Calculated properties

When Tl2NiPdCl6 in Fm-3m is calculated with r2SCAN+U, the magnitude of the spin contribution to the nickel magnetic moment in the presence of SOC is 1.52 μ_B and the magnitude of the spin contribution to the palladium magnetic moment in the presence of SOC is 1.13 μ_B.
We ran r2SCAN+rVV10 on sodium actinium protactinium selenide (Na2AcPaSe4) in P2/m and found that its magnitude of the spin contribution to the protactinium magnetic moment in the presence of SOC is 1.30 μ_B.